With PBE, we obtain for Hf5Y2O13 (space group P1) a volume of the conventional unit cell of 243.2 Å³, a number of atoms in the cell of 20 and a volume per atom of 12.16 Å³.
Calculations on AuScC (space group P63mc) with PBE yield a volume of the conventional unit cell (6 atoms) of 91.83 Å³ and a volume per atom of 15.30 Å³.
With MACE-MPA-0 (machine-learned potential), we obtain for SnSi9 (space group R3m) a volume of the conventional unit cell (hexagonal axes, 30 atoms) of 655.1 Å³ and a volume per atom of 21.84 Å³.
With r2SCAN+U, we obtain for ScCoTlF6 (space group C2/m) a volume of the conventional unit cell (Z = 4) of 608.8 Å³.
Calculations on Ga2LiNaTe4 (space group I-4) with r2SCAN+rVV10 yield a volume of the conventional unit cell of 506.9 Å³ and a number of formula units Z of 2.
With r2SCAN+rVV10, we obtain for Sn2Se3Te (space group P3m1) a volume of the conventional unit cell (6 atoms) of 162.4 Å³.
With PBEsol+D3, we obtain for wurtzite AlAs (space group P63mc) a volume of the conventional unit cell (Z = 2) of 91.39 Å³ and a volume per atom of 22.85 Å³.
Calculations on Al2CaTe4 (space group I422) with rev-vdW-DF2 yield a volume of the conventional unit cell of 444.8 Å³, a number of atoms in the cell of 14 and a volume per atom of 31.77 Å³.